DFT results

* cubic Na$_3$PSe$_4$: DFT (r2SCAN) effective mass of electrons 0.55 m₀
* CaAlSnH [P3m1]: DFT (r2SCAN) effective mass of electrons 0.29 m₀